First-principles data

Formula, Symmetry, System, Theory, Density of states within about 0.2 eV of the Fermi level [states/eV per atom], Energy relative to the unstrained cell [meV/atom], Shear stress [GPa]
Ti3NbMn4, Pmmm, +4.5% shear strain between [010] and [100], DFT-PBEsol, 0.919, 4.589, 2.599